Computed values

At the DFT (PBEsol) level, WC-type MoP shows a cell volume V of 28.26 Å³ and a number of atoms in the cell of 2.
At the DFT (PBE) level, Na2ZrCl6 [Pnnm] shows a cell volume V of 529.9 Å³ and a number of formula units Z of 2.
According to DFT (r2SCAN), HfWSi2C4 [P3m1] has a cell volume V of 98.17 Å³ and a number of formula units Z of 1.
At the AM05 level, Rb3TaS2Se2 [Fmm2] shows a cell volume V of 1127 Å³ and a number of atoms in the cell of 32.
According to DFT (r2SCAN), Ag7AlF12 [P-1] has a cell volume V of 271.8 Å³ and a number of formula units Z of 1.
At the DFT (PBEsol) level, Ga4AsSb3 [Amm2] shows a cell volume V of 432.7 Å³ and a number of formula units Z of 2.
According to r2SCAN+rVV10, K4V5O14 [C2] has a cell volume V (46 atoms) of 719.0 Å³.
According to hybrid DFT (HSE06), Zr8Cr [I4/mmm] has a cell volume V of 395.7 Å³ and a number of atoms in the cell of 18.
At the DFT (r2SCAN) level, CaRhTe3 [P21/c] shows a cell volume V (Z = 6) of 858.9 Å³ and a volume per atom of 28.63 Å³.
According to r2SCAN+rVV10, Na2LiInBr4 [Cmcm] has a cell volume V of 879.7 Å³ and a number of atoms in the cell of 32.
At the AM05 level, Cs2KMoCl6 [Fm-3m] shows a cell volume V of 1288 Å³ and a number of atoms in the cell of 40.
At the DFT (r2SCAN) level, cation-ordered rocksalt Li3NbO4 shows a cell volume V of 589.6 Å³, a number of atoms in the cell of 64 and a volume per atom of 9.213 Å³.
According to DFT (r2SCAN), V2CoPt8 [C2/m] has a cell volume V of 322.1 Å³ and a number of atoms in the cell of 22.
At the DFT (LDA) level, VS2 [P63mc] (remark: not the ground state; doubtful) shows a cell volume V of 94.69 Å³ and a number of formula units Z of 2.
At the hybrid DFT (HSE06) level, ZrAuGa2 [P4/mmm] shows a cell volume V of 70.04 Å³, a number of formula units Z of 1 and a volume per atom of 17.51 Å³.
At the r2SCAN+rVV10 level, Pb27Ti2IrO33 [P1] shows a cell volume V (Z = 1) of 1125 Å³.
At the DFT (PBEsol) level, Li2O [Fm-3m] shows a cell volume V of 96.42 Å³ and a number of formula units Z of 4.
At the DFT (r2SCAN) level, ZnCrIrO6 [P42nm] shows a cell volume V (Z = 2) of 183.8 Å³.
According to DFT (PBE), MgVO3 [Cmcm] has a cell volume V of 284.8 Å³ and a number of formula units Z of 4.
According to PET-OMAD-S (machine-learned potential), Ti4Al2CN [P-3m1] has a cell volume V (8 atoms) of 105.9 Å³.
According to PET-OMat-S+D3(BJ) (machine-learned potential), Ga3AlN2P2 [Cm] has a cell volume V of 243.4 Å³ and a number of formula units Z of 2.
According to DFT (r2SCAN), BaAgAl6 [P4/mmm] has a cell volume V of 172.2 Å³ and a number of atoms in the cell of 8.
According to DFT (PBEsol), Sc4TiN5 [I4/mmm] has a cell volume V (20 atoms) of 214.2 Å³ and a volume per atom of 10.71 Å³.
According to DFT (r2SCAN), TiGeO4 [Cmmm] has a cell volume V of 118.6 Å³, a number of formula units Z of 2 and a volume per atom of 9.880 Å³.